Computed values

- MoO₃ (P2₁2₁2₁): DFT (r2SCAN) conventional cell volume (Z = 8) 546.9 Å³, volume per atom 17.09 Å³
- triclinic CuWO4 (P-1): PBE+D3 volume of the unit cell 136.0 Å³, number of atoms in the cell 12